Calculated properties

At the r2SCAN with HSE06 band edges level, an interstitial Mn atom in B-Ta2O5 (remark: further charges may be stable) shows an unpaired electron number in the q = +4 state of 3, an unpaired electron number in the q = +3 state of 4 and an unpaired electron number in the q = +2 state of 5. According to r2SCAN with HSE06 band edges, a vacancy on the Co sublattice in CoNbO4 in C2/m, No. 12 has an unpaired electron number in the q = 0 state of 1, an unpaired electron number in the q = -1 state of 2, an unpaired electron number in the q = -2 state of 1 and an unpaired electron number in the q = -3 state of 0.00. At the r2SCAN+rVV10 with HSE06 band edges level, Pt vacancy in PtS2 in R-3m shows an unpaired electron number in the q = +2 state of 0.00, an unpaired electron number in the q = +1 state of 1, an unpaired electron number in the q = 0 state of 0.00 and an unpaired electron number in the q = -1 state of 1. According to r2SCAN with HSE06 band edges, a N-for-Se substitution in CaMgSe2 in R-3m, No. 166 has an unpaired electron number in the q = +2 state of 1, an unpaired electron number in the q = +1 state of 0.00 and an unpaired electron number in the q = -1 state of 0.00. According to r2SCAN with HSE06 band edges, O on As's site in TaRuAs in F-43m has an unpaired electron number in the q = 0 state of 1, an unpaired electron number in the q = -1 state of 0.00, an unpaired electron number in the q = -2 state of 1 and an unpaired electron number in the q = -3 state of 0.00. According to r2SCAN with HSE06 band edges, a F-for-O substitution in Na3Cd2AsO6 in C2/m, No. 12 (8j site at (0.21, 0.36, 0.71)) (remark: further charges may be stable) has an unpaired electron number in the q = +1 state of 0.00 and an unpaired electron number in the q = 0 state of 1. According to r2SCAN+rVV10 with HSE06 band edges, an As-for-S substitution in P2S7 in P21/c, No. 14 (Wyck. 4e, frac. coords [0.4, 0.74, 0.66]) has an unpaired electron number in the q = +1 state of 0.00, an unpaired electron number in the q = 0 state of 1 and an unpaired electron number in the q = -1 state of 0.00. According to r2SCAN with HSE06 band edges, a Ni-for-Mg substitution in BaMg3(CO3)4 in R32, No. 155 (remark: further charges may be stable) has an unpaired electron number in the q = 0 state of 2 and an unpaired electron number in the q = -1 state of 1.